1. Sc3In2AlN6 in P-3m1: r²SCAN calculated band gap 1.92 eV